Calculated properties

Formula  Space group  Method  Result
Sc2RhAu  P4/mmm  r²SCAN  Sc-site V_zz -0.82 ×10²¹ V/m²; η of the EFG at Sc 0.02; modulus of the scandium nuclear quadrupole coupling e²Qq/h 4.37 MHz; highest nuclear quadrupole resonance frequency of scandium 0.937 MHz; Rh-site V_zz -1.69 ×10²¹ V/m²; η of the EFG at Rh 0.00
SrLa2As3  P-3m1  r2SCAN+rVV10  Sr-site V_zz -1.25 ×10²¹ V/m²; η of the EFG at Sr 0.00; modulus of the strontium nuclear quadrupole coupling e²Qq/h 9.19 MHz; highest nuclear quadrupole resonance frequency of strontium 1.53 MHz; La-site V_zz 1.66 ×10²¹ V/m²; η of the EFG at La 0.00
BaMg2Si2O7  C2/c  r²SCAN  Ba-site V_zz -10.0 ×10²¹ V/m²; η of the EFG at Ba 0.83; modulus of the barium nuclear quadrupole coupling e²Qq/h 57.3 MHz; highest nuclear quadrupole resonance frequency of barium 31.8 MHz
BiTiTaO6  P-31c  r²SCAN  O-site V_zz 3.44 ×10²¹ V/m²; η of the EFG at O 0.33; modulus of the oxygen nuclear quadrupole coupling e²Qq/h 2.13 MHz; highest nuclear quadrupole resonance frequency of oxygen 0.625 MHz
La3Ni2Al2  Pbcm  r²SCAN  Ni-site V_zz 8.20 ×10²¹ V/m²; η of the EFG at Ni 0.12; modulus of the nickel nuclear quadrupole coupling e²Qq/h 32.1 MHz; highest nuclear quadrupole resonance frequency of nickel 16.1 MHz
YMgSb2  P4/nmm  r2SCAN+rVV10  Y-site V_zz -2.00 ×10²¹ V/m²; η of the EFG at Y 0.00; Mg-site V_zz -0.05 ×10²¹ V/m²; η of the EFG at Mg 0.00; modulus of the magnesium nuclear quadrupole coupling e²Qq/h 0.253 MHz; highest nuclear quadrupole resonance frequency of magnesium 0.076 MHz
NiMn2O4  Fdd2  r2SCAN+U  Ni-site V_zz 6.06 ×10²¹ V/m²; η of the EFG at Ni 0.99; modulus of the nickel nuclear quadrupole coupling e²Qq/h 23.7 MHz; highest nuclear quadrupole resonance frequency of nickel 13.7 MHz; Mn-site V_zz 1.20 ×10²¹ V/m²; η of the EFG at Mn 0.96
Dy7Co4InGe12  P4/m  r²SCAN  Co-site V_zz 3.37 ×10²¹ V/m²; η of the EFG at Co 0.41; modulus of the cobalt nuclear quadrupole coupling e²Qq/h 34.2 MHz; highest nuclear quadrupole resonance frequency of cobalt 7.21 MHz; In-site V_zz -10.7 ×10²¹ V/m²; η of the EFG at In 0.00
GdI4  C2/m  r2SCAN+rVV10  Gd-site V_zz 0.74 ×10²¹ V/m²; η of the EFG at Gd 0.74; modulus of the gadolinium nuclear quadrupole coupling e²Qq/h 22.9 MHz; highest nuclear quadrupole resonance frequency of gadolinium 12.4 MHz
BaAu2Bi2  P4/nmm  r2SCAN+rVV10  Ba-site V_zz 0.81 ×10²¹ V/m²; η of the EFG at Ba 0.00; modulus of the barium nuclear quadrupole coupling e²Qq/h 4.63 MHz; highest nuclear quadrupole resonance frequency of barium 2.31 MHz
MnPdIrO6  P-31c  r2SCAN+U  Mn-site V_zz 0.92 ×10²¹ V/m²; η of the EFG at Mn 0.00; modulus of the manganese nuclear quadrupole coupling e²Qq/h 7.32 MHz; highest nuclear quadrupole resonance frequency of manganese 2.20 MHz; O-site V_zz -10.6 ×10²¹ V/m²; η of the EFG at O 0.36
MgAg2Ga4  Imm2  r²SCAN  Mg-site V_zz 1.76 ×10²¹ V/m²; η of the EFG at Mg 0.01; modulus of the magnesium nuclear quadrupole coupling e²Qq/h 8.47 MHz; highest nuclear quadrupole resonance frequency of magnesium 2.54 MHz; Ga-site V_zz -3.26 ×10²¹ V/m²; η of the EFG at Ga 0.41
AgCuVO4  Pnma  r2SCAN+U  V-site V_zz -3.69 ×10²¹ V/m²; η of the EFG at V 0.78; modulus of the vanadium nuclear quadrupole coupling e²Qq/h 4.64 MHz; highest nuclear quadrupole resonance frequency of vanadium 0.931 MHz
LaYGe2  Amm2  r²SCAN  La-site V_zz -4.63 ×10²¹ V/m²; η of the EFG at La 0.60; modulus of the lanthanum nuclear quadrupole coupling e²Qq/h 23.0 MHz; highest nuclear quadrupole resonance frequency of lanthanum 4.75 MHz; Y-site V_zz 2.13 ×10²¹ V/m²; η of the EFG at Y 0.02
CsLaPo2  R-3m  r2SCAN+rVV10  Cs-site V_zz -6.97 ×10²¹ V/m²; η of the EFG at Cs 0.00; modulus of the cesium nuclear quadrupole coupling e²Qq/h 0.578 MHz; highest nuclear quadrupole resonance frequency of cesium 0.124 MHz; La-site V_zz 1.50 ×10²¹ V/m²; η of the EFG at La 0.00
La3Ni2Sn4  C2/m  r²SCAN  Ni-site V_zz 2.74 ×10²¹ V/m²; η of the EFG at Ni 0.84; modulus of the nickel nuclear quadrupole coupling e²Qq/h 10.7 MHz; highest nuclear quadrupole resonance frequency of nickel 5.96 MHz